First-principles data

compound, space group, theory, remark, result
rubidium potassium silver arsenide RbK3Ag2As2, Pm, r2SCAN+rVV10, -, electron effective mass me* along the b direction 0.21 m0; me* at 9° from [10−1] 0.63 m0; me* at 7° from [101] 0.98 m0
Ca-Cu-In compound CaCu4In, F-43m, "r2SCAN, for the best-conducting or the mean polarisation", above a zero of ε1 at 1.14 eV that is too damped to count, lowest plasmon excitation energy (polarization-averaged or polarized along the best-conducting direction) 9.77 eV